First-principles data

With MACE-MPA-0 (machine-learned potential), we obtain for ordered Ba<sub>1.5</sub>Sr<sub>0.5</sub>SnO<sub>4</sub> [No. 38] a mean atomic volume of 17 A^3/atom. With r2SCAN, we obtain for BaLa<sub>2</sub>O<sub>2</sub> [No. 139] a mean atomic volume of 35 A^3/atom. With r2SCAN+U+rVV10, we obtain for Cs<sub>3</sub>MnCl<sub>7</sub> [No. 127] a mean atomic volume of 31 A^3/atom. Calculations on Ba<sub>3</sub>Mo<sub>2</sub>O<sub>9</sub> [No. 8] with HSE06 yield a mean atomic volume of 15 A^3/atom. Calculations on IrGa4Al [I4/mcm] (-2.4% biaxial strain in the (001) plane) with PET-MAD-S 1.6 (machine-learned potential) yield a mean atomic volume of 16 A^3/atom. With r2SCAN+rVV10, we obtain for LaCu<sub>4</sub>GeP<sub>2</sub> [No. 129] a mean atomic volume of 16 A^3/atom. With r2SCAN+U, we obtain for Fr<sub>2</sub>AgCoF<sub>6</sub> [No. 71] a mean atomic volume of 18 A^3/atom. Calculations on a substitutionally disordered alloy of In<sub>4.5</sub>Ga<sub>2.5</sub>Te<sub>10</sub> [No. 155] with r2SCAN+rVV10 yield a mean atomic volume of 35 A^3/atom.